Task: estimate the HSE (32% exact exchange) result for Al₁₂Ga₃₆N₄₈:Ge.
Answer: energy relative to the unstrained binaries 6 meV per cation

Task: estimate the HSE (32% exact exchange) result for Al₃₆Ga₁₀In₂N₄₈:Sn.
Answer: energy relative to the unstrained binaries 31 meV per cation